First-principles data

r2SCAN+rVV10 run on La4C2I5 (No. 71) finished: magnetic moment per atom = 0.00 μB/atom